formula	symmetry	method	unit cell volume [Å³]	number of formula units Z
triclinic La7Se10	P-1	r2SCAN meta-GGA	578.5	1
B2 YIr	Pm-3m	vdW-DF3-opt2	39.48	1